First-principles data

Ta$_{4}$CoNi [No. 97]
functional: r²SCAN
reflectance (λ = 450 nm): 54 %
reflectance (λ = 550 nm): 57 %
reflectance (λ = 633 nm): 59 %
reflectance (λ = 650 nm): 60 %

Sc2NiB6 [Pbam]
functional: r²SCAN
maximum ρλ over the transport axes: 35.1 ×10⁻¹⁶ Ω m²

Pd$_{6}$Cu$_{5}$Sn [No. 65]
functional: r²SCAN
mean atoms-in-molecules (AIM) charge on Pd: -0.33 e
mean atoms-in-molecules (AIM) charge on Cu: 0.23 e
mean atoms-in-molecules (AIM) charge on Sn: 0.87 e

SnAs$_{2}$ [No. 205]
functional: r²SCAN+rVV10
principal EFG component V$_{zz}$ at the Sn site: 0.09 ×10²¹ V/m²
tin electric field gradient (EFG) asymmetry parameter: 0.00
principal EFG component V$_{zz}$ at the As site: 9.50 ×10²¹ V/m²
arsenic electric field gradient (EFG) asymmetry parameter: 0.00
unsigned quadrupole coupling constant (QCC) of As: 71.5 MHz
As NQR frequency ν$_{NQR}$ (highest line): 35.7 MHz

Ba$_{3}$Sr$_{6}$Mg [No. 11]
functional: r²SCAN
number of electrons per f.u. not assigned to any atom: 0.36

CaCO$_{3}$ (10-14)/KBiS$_{2}$ (10-11) interface
functional: r²SCAN+rVV10 with HSE06 band edges
valence-band edge of the film above that of the substrate: -2.47 eV
conduction-band edge of the film above that of the substrate: 2.97 eV

CsTlGeBr2Cl2 [I4mm]
functional: r²SCAN + spin-orbit coupling
energy separation of the spin-split valence bands: 0.00 meV
spin-splitting energy ΔE (CB): 0.00 meV
k-linear conduction-band spin-splitting coefficient: 0.22 eV Å

HfZnGa [No. 74]
functional: r²SCAN
principal EFG component V$_{zz}$ at the Zn site: 3.57 ×10²¹ V/m²
zinc electric field gradient (EFG) asymmetry parameter: 0.61
unsigned quadrupole coupling constant (QCC) of Zn: 10.5 MHz
Zn NQR frequency ν$_{NQR}$ (highest line): 2.97 MHz
principal EFG component V$_{zz}$ at the Ga site: 5.81 ×10²¹ V/m²
gallium electric field gradient (EFG) asymmetry parameter: 0.38